Calculated properties

compound, space group, system, theory, 50% quantile of the κL-weighted phonon frequency distribution for a 100 nm grain size [cm^-1], 90% quantile of the κL-weighted phonon frequency distribution for a 100 nm grain size [cm^-1]
Sr3AlN3, P6_3/m, T = 600 K, r2SCAN, 66, 161